Task: estimate the DFT-r2SCAN result for Ba4SrSb3O12 in Im-3m.
Answer: mean Ba Bader volume 23.3 Å^3, mean Sr Bader volume 14.1 Å^3, mean Sb Bader volume 10.0 Å^3 and mean O Bader volume 14.1 Å^3

Q: What does DFT-r2SCAN give for PrPm3Sm2N6 in C2/m?
A: The mean Pr Bader volume is 18.0 Å^3, the mean Pm Bader volume is 16.9 Å^3, the mean Sm Bader volume is 16.5 Å^3 and the mean N Bader volume is 16.3 Å^3.

Q: What does DFT-r2SCAN give for La2Pt8Si in Amm2?
A: The mean La Bader volume is 19.8 Å^3, the mean Pt Bader volume is 19.8 Å^3 and the mean Si Bader volume is 8.3 Å^3.

Q: What does DFT-r2SCAN give for Ti2PtN in Cmcm?
A: The mean Ti Bader volume is 9.1 Å^3, the mean Pt Bader volume is 21.1 Å^3 and the mean N Bader volume is 11.1 Å^3.